crystal; space group; functional; result
InGaSn3; P21/m; DFT (r2SCAN); "ε2^inter(3 eV) 10; ε2^inter(5 eV) 2.6"
Au2PtSr3; No. 65; DFT (r2SCAN); "ε2^inter(0.5 eV) 13; ε2^inter(0.75 eV) 5.2; ε2^inter(1 eV) 3.8; ε2^inter(1.25 eV) 3.2; ε2^inter(1.5 eV) 3.4; ε2^inter(2 eV) 12"
As4Sr3Zn2; No. 12; r²SCAN+rVV10; "ε2^inter(0.5 eV) 0.77; ε2^inter(0.75 eV) 0.60; ε2^inter(1 eV) 1.0; ε2^inter(1.25 eV) 1.3; ε2^inter(1.5 eV) 1.9; ε2^inter(2 eV) 2.5"
Hf2SnN; R3m; DFT (r2SCAN); "ε2^inter(3 eV) 15; ε2^inter(5 eV) 8.3"
BaPd2Si2; No. 63; DFT (r2SCAN); "ε2^inter(3 eV) 7.6; ε2^inter(5 eV) 5.6"
ordered W0.5Mo0.5Rh3; No. 187; DFT (r2SCAN); "ε2^inter(0.5 eV) 59; ε2^inter(0.75 eV) 50; ε2^inter(1 eV) 43; ε2^inter(1.25 eV) 38; ε2^inter(1.5 eV) 48; ε2^inter(2 eV) 51"
CaIrSi3; I4mm; DFT (r2SCAN); "ε2^inter(3 eV) 11; ε2^inter(5 eV) 8.5"
HoCuP2; P4/nmm; DFT (r2SCAN); "ε2^inter(0.5 eV) 19; ε2^inter(0.75 eV) 21; ε2^inter(1 eV) 13; ε2^inter(1.25 eV) 11; ε2^inter(1.5 eV) 11; ε2^inter(2 eV) 11"
Ni4Y3Zn4; No. 71; DFT (r2SCAN); "ε2^inter(3 eV) 9.9; ε2^inter(5 eV) 4.3"
CuMgRh2; No. 123; DFT (r2SCAN); "ε2^inter(0.5 eV) 99; ε2^inter(0.75 eV) 49; ε2^inter(1 eV) 36; ε2^inter(1.25 eV) 25; ε2^inter(1.5 eV) 19; ε2^inter(2 eV) 14"
Ba2IrLuO6; No. 225; DFT (r2SCAN); "ε2^inter(0.5 eV) 1.9; ε2^inter(0.75 eV) 0.30; ε2^inter(1 eV) 0.05; ε2^inter(1.25 eV) 0.00; ε2^inter(1.5 eV) 0.00; ε2^inter(2 eV) 0.73"
Y6BiAs3S2; C2/m; DFT (r2SCAN); "ε2^inter(3 eV) 8.4; ε2^inter(5 eV) 8.4"
Au4LaMg2Zn; No. 166; DFT (r2SCAN); "ε2^inter(3 eV) 8.3; ε2^inter(5 eV) 4.7"
Rb5GaAs2; R-3m; r²SCAN+rVV10; "ε2^inter(3 eV) 2.9; ε2^inter(5 eV) 2.0"
Ir3YZr2; No. 123; DFT (r2SCAN); "ε2^inter(3 eV) 13; ε2^inter(5 eV) 12"
C8Sr; No. 191; DFT (r2SCAN); "ε2^inter(3 eV) 0.98; ε2^inter(5 eV) 2.1"
CuFeMn2N; No. 123; DFT (r2SCAN); "ε2^inter(0.5 eV) 28; ε2^inter(0.75 eV) 30; ε2^inter(1 eV) 26; ε2^inter(1.25 eV) 19; ε2^inter(1.5 eV) 17; ε2^inter(2 eV) 16"
MgPd6Zr; No. 123; DFT (r2SCAN); "ε2^inter(3 eV) 17; ε2^inter(5 eV) 6.2"
half-Heusler MnIrSb; F-43m; DFT (r2SCAN); "ε2^inter(0.5 eV) 21; ε2^inter(0.75 eV) 22; ε2^inter(1 eV) 14; ε2^inter(1.25 eV) 6.8; ε2^inter(1.5 eV) 5.5; ε2^inter(2 eV) 13"
AlFe6Ti; No. 123; DFT (r2SCAN); "ε2^inter(0.5 eV) 62; ε2^inter(0.75 eV) 62; ε2^inter(1 eV) 45; ε2^inter(1.25 eV) 38; ε2^inter(1.5 eV) 33; ε2^inter(2 eV) 24"
CaOSiSr2; No. 123; DFT (r2SCAN); "ε2^inter(3 eV) 11; ε2^inter(5 eV) 3.7"
AlNi2Y2; No. 15; DFT (r2SCAN); "ε2^inter(0.5 eV) 77; ε2^inter(0.75 eV) 57; ε2^inter(1 eV) 42; ε2^inter(1.25 eV) 31; ε2^inter(1.5 eV) 25; ε2^inter(2 eV) 17"
Mg2Co3P; R-3m; DFT (r2SCAN); "ε2^inter(3 eV) 9.7; ε2^inter(5 eV) 7.5"
Mg2NiP; No. 38; DFT (r2SCAN); "ε2^inter(3 eV) 11; ε2^inter(5 eV) 5.8"
MnFe2Co3; P4/mmm; DFT (r2SCAN); "ε2^inter(0.5 eV) 34; ε2^inter(0.75 eV) 24; ε2^inter(1 eV) 25; ε2^inter(1.25 eV) 25; ε2^inter(1.5 eV) 32; ε2^inter(2 eV) 23"
Y6Ru5Ga; Immm; DFT (r2SCAN); "ε2^inter(0.5 eV) 104; ε2^inter(0.75 eV) 64; ε2^inter(1 eV) 41; ε2^inter(1.25 eV) 24; ε2^inter(1.5 eV) 20; ε2^inter(2 eV) 13"
PS2Y4; No. 12; DFT (r2SCAN); "ε2^inter(0.5 eV) 37; ε2^inter(0.75 eV) 27; ε2^inter(1 eV) 22; ε2^inter(1.25 eV) 16; ε2^inter(1.5 eV) 12; ε2^inter(2 eV) 8.5"
Pd3SiZn3; No. 166; DFT (r2SCAN); "ε2^inter(0.5 eV) 94; ε2^inter(0.75 eV) 66; ε2^inter(1 eV) 33; ε2^inter(1.25 eV) 19; ε2^inter(1.5 eV) 13; ε2^inter(2 eV) 8.7"
Cu3Pd3Pt; No. 148; DFT (r2SCAN); "ε2^inter(3 eV) 11; ε2^inter(5 eV) 5.4"
Li5Pd6Sc; No. 65; DFT (r2SCAN); "ε2^inter(3 eV) 7.9; ε2^inter(5 eV) 4.7"
AuIrLa2; No. 166; DFT (r2SCAN); "ε2^inter(3 eV) 13; ε2^inter(5 eV) 6.9"
YAgSi; Pnma; DFT (r2SCAN); "ε2^inter(3 eV) 13; ε2^inter(5 eV) 7.7"